{"formula": "BaSnO2S", "sg": "P4/mmm, no. 123", "xc": "PBE", "conventional cell volume [Å³]": 92.78, "number of formula units Z": 1, "volume per atom [Å³]": 18.56}